- Rb2BaUTe4 (P2/m): r2SCAN+rVV10 net spin moment 0.00 Bohr magnetons per atom
- tetragonal CeRhIn5 (P4/mmm, no. 123): BLYP net spin moment 0.16 Bohr magnetons per atom